Calculated properties

| crystal | symmetry | system | functional | remark | calculated band-gap energy [eV] |
|---|---|---|---|---|---|
| SnZr2S2Se4 | No. 156 | in the unit cell of Zr2TiS2Se4 | evGW0@r²SCAN | - | 0.83 |
| ScHo2K3O6 | No. 12 | - | HSE06 | 4f levels left out | 5.48 |
| IrSr2SbN | No. 123 | - | r²SCAN+rVV10 | - | 0.00 |
| Np4LaO12 | No. 12 | - | HSE06 | - | 1.98 |